compound, space group, theory, result
hexagonal Au1 Cu1 In2, "P-6m2, No. 187", PET-OMat-S (machine-learned potential), cell volume 79.82 Å³; number of atoms in the cell 4
tetragonal Al3 Au2 Cu2 Ga1 Ta16, "I422, No. 97", PET-MAD-S 1.6 (machine-learned potential), volume of the conventional unit cell 814.3 Å³; number of formula units Z 2; volume per atom 16.96 Å³
rhombohedral C1 Cl12 Zr6, "R-3, No. 148", r²SCAN+rVV10, "volume of the conventional unit cell (hexagonal axes, 57 atoms) 1285 Å³"
cubic SrPbF6 (strontium hexafluoroplumbate(IV)), "Fm-3m, No. 225", r²SCAN, cell volume (Z = 4) 716.7 Å³
trigonal Br1 Cl1 Cu1 Li1, "P3m1, No. 156", PBEsol, volume of the unit cell (Z = 1) 83.30 Å³
Sc2O2ClBr, Pmm2, r²SCAN+D3(BJ), unit cell volume 115.8 Å³; number of atoms in the cell 6; volume per atom 19.29 Å³
NaNi2AlSe4, I-42m, vdW-DF, volume of the unit cell (Z = 2) 359.8 Å³
monoclinic C1 Ca2 Fe2 Ge2, "C2/m, No. 12", HSE12s, unit-cell volume (14 atoms) 228.7 Å³; volume per atom 16.34 Å³
rhombohedral Ga2 In2 N5 Sc1, "R3m, No. 160", PET-OMat-S (machine-learned potential), "unit cell volume (hexagonal axes, 30 atoms) 422.5 Å³"
orthorhombic As1 C1 Co2 Th1, "Cmcm, No. 63", r²SCAN, cell volume 292.2 Å³; number of atoms in the cell 20; volume per atom 14.61 Å³
orthorhombic Sb2Se3 (diantimony triselenide), "Pnma, No. 62", PET-OMAD-S+D3(BJ) (machine-learned potential), unit cell volume 491.6 Å³; number of formula units Z 4; volume per atom 24.58 Å³
orthorhombic Ag2SO4, Fddd, vdW-DF2, unit-cell volume (56 atoms) 846.7 Å³
tetragonal Al2 O6 Sr1 Zr1, "I-42m, No. 121", PBEsol, volume of the conventional unit cell 201.7 Å³; number of atoms in the cell 20; volume per atom 10.09 Å³
trigonal Ba2 O9 Sn3 Sr1, "P-3m1, No. 164", SevenNet-l3i5 (machine-learned potential), cell volume V (Z = 1) 216.4 Å³
tetragonal B1 C1 In2 Ir2 Rh4, "I4/mmm, No. 139", r²SCAN, volume of the conventional unit cell 277.4 Å³; number of atoms in the cell 20; volume per atom 13.87 Å³
tetragonal C1 N1 Nb2, "P4/mmm, No. 123", PBEsol, unit cell volume (4 atoms) 43.03 Å³
tetragonal Pd1 Sn6, "P4/mmm, No. 123", LDA+SOC, unit cell volume (Z = 1) 168.8 Å³
tetragonal Cu1 P2 Ti1, "P4/nmm, No. 129", r²SCAN, unit cell volume 108.5 Å³; number of atoms in the cell 8
hexagonal Fe2P (diiron phosphide), "P-62m, No. 189", B3LYP, unit cell volume 116.0 Å³; number of atoms in the cell 9
cubic Be2 Hf7 O16, "Fm-3m, No. 225", r²SCAN, volume of the unit cell (Z = 4) 1134 Å³
monoclinic Al6 As1 In2 P1 Sb6, "Cm, No. 8", HSE06, conventional cell volume 915.6 Å³; number of formula units Z 2
Zn2TiSnO6, R3, N12, unit-cell volume (hexagonal axes) 318.7 Å³; number of atoms in the cell 30; volume per atom 10.62 Å³
tetragonal Ag2 S4 Si1 Zn1, "I-4, No. 82", HSE06+D3, unit-cell volume 322.4 Å³; number of atoms in the cell 16
Sc2O3, Pbca, PBEsol, conventional cell volume (40 atoms) 452.2 Å³